{"formula": "trigonal ZrVBr₆", "sg": "#162", "xc": "r2SCAN+D3(BJ)-ATM", "unit cell volume (Z = 1) [Å³]": 244.4, "volume per atom [Å³]": 30.55}
{"formula": "orthorhombic MoPd", "sg": "#51", "xc": "rev-vdW-DF2", "unit cell volume (Z = 2) [Å³]": 60.63}
{"formula": "orthorhombic SnPbSeTe", "sg": "#25", "xc": "MS1", "unit cell volume [Å³]": 126.2, "number of formula units Z": 1, "volume per atom [Å³]": 31.54}
{"formula": "orthorhombic Ti₃Ni₃Ga₂B", "sg": "#38", "xc": "SevenNet-l3i5 (machine-learned potential)", "remark": "doubtful: it relaxed to a cell whose proportions differ from the given one's by over 8%", "unit cell volume (18 atoms) [Å³]": 235.3}